compound; space group; theory; remark; result
U2Sb2BiAs; P-4m2; r2SCAN; "doubtful: the cells may be in different spin or electronic states, so their differences needn't come from the stated change; another spin order may be lower"; total magnetic moment 3.84 μB per formula unit
Po2Te; #123; r2SCAN; -; net moment 0.00 μB/formula unit
CsCl-type CoSi; #221; PW91; -; total magnetic moment 0.51 μB/formula unit
BeSbO2F; #4; rev-vdW-DF2; -; magnetic moment 0.00 μB per formula unit
B1 NdP; -; PBEsol; other calculations of this phase find no net moment; total magnetic moment 2.98 μB/formula unit
Ni3Rh13; #38; r2SCAN; -; net magnetic moment per f.u. 0.00 Bohr magnetons
L12 Fe3Ge; -; RPBE; -; total spin moment per formula unit 6.74 μB
Cs2PaAt6; Fm-3m; r²SCAN+rVV10; -; net magnetic moment 0.00 μB/formula unit
Ti2V2Ga; C2/m; r2SCAN; -; total spin moment 0.00 μB/formula unit
NaCaRh4As4; #123; r2SCAN; -; total spin moment 0.00 μB per formula unit
SrV2O5; Cccm; r²SCAN+U; -; net moment per formula unit 2.0 μB
BeCdSn2As2; #186; r²SCAN+rVV10; -; magnetic moment 0.00 μB/formula unit
Fe5GaGe2; I4/mmm; r2SCAN; -; net moment 13.45 μB/formula unit
Na3CrCl6; #163; r²SCAN+rVV10; -; magnetic moment 3.0 μB per formula unit
Sc6AlSn2; P-62m; r2SCAN; -; magnetic moment 5.03 μB/formula unit
La4NiSb5; Pmm2; r²SCAN+rVV10; -; total spin moment per formula unit 0.00 μB
BaMnO2; P21/m; r²SCAN+U; -; net magnetic moment 0.00 μB/formula unit
AuGa2Te5; #87; r2SCAN; -; net magnetic moment 0.00 μB per formula unit
Hf2AlGe; #38; PBEsol; -; magnetic moment per formula unit 0.00 μB
Ti2VAu; #131; r2SCAN; -; magnetic moment per formula unit 0.00 μB
CaFe3; #99; r2SCAN; -; total magnetic moment 8.74 μB per formula unit
HfTa2Te6; #12; vdW-DF-cx; -; magnetic moment per formula unit 0.00 μB
Ni2VAl; P4/mmm; r2SCAN; -; total spin moment per formula unit 2.23 μB
Th2TaIr5O2; I4/mmm; r2SCAN; -; total spin moment 0.00 μB/formula unit